Computed values

Crystal	Symmetry	Theory	Result
C10H8CdCl2N2	C2/c	r2SCAN+rVV10	convex hull distance ΔE_hull 192 meV per atom; cohesive energy of the solid 4.94 eV per atom; volumetric mass density 2.16 g/cm³
SrPuNbO6	P-31c	DFT (r2SCAN)	convex hull distance ΔE_hull 83 meV per atom; cohesive energy of the solid 6.25 eV per atom; volumetric mass density 6.24 g/cm³; energy of formation including the spin-orbit interaction -3.125 eV per atom
LaCrUO6	P-31c	r2SCAN+U	convex hull distance ΔE_hull 29 meV per atom; volumetric mass density 6.72 g/cm³
thallium copper zinc fluoride Tl2CuZnF6	I4/mmm, No. 139	r2SCAN+U	convex hull distance ΔE_hull 5 meV per atom; volumetric mass density 7.60 g/cm³; energy of formation including the spin-orbit interaction -2.104 eV per atom
barium magnesium tungsten nitride Ba2MgWN4	Pmmn, No. 59	DFT (r2SCAN)	convex hull distance ΔE_hull 39 meV per atom; cohesive energy of the solid 5.19 eV per atom; volumetric mass density 6.24 g/cm³; energy of formation including the spin-orbit interaction -1.073 eV per atom
K4Ru(NO2)6	R-3, No. 148	DFT (r2SCAN)	convex hull distance ΔE_hull 97 meV per atom; cohesive energy of the solid 4.06 eV per atom; volumetric mass density 2.51 g/cm³
TeS2	R-3m, No. 166	r2SCAN+rVV10	convex hull distance ΔE_hull 89 meV per atom; cohesive energy of the solid 2.80 eV per atom; volumetric mass density 4.25 g/cm³; energy of formation including the spin-orbit interaction 0.104 eV per atom
K3TeS2	P-62m, No. 189	r2SCAN+rVV10	convex hull distance ΔE_hull 42 meV per atom; cohesive energy of the solid 2.95 eV per atom; volumetric mass density 2.50 g/cm³; energy of formation including the spin-orbit interaction -1.045 eV per atom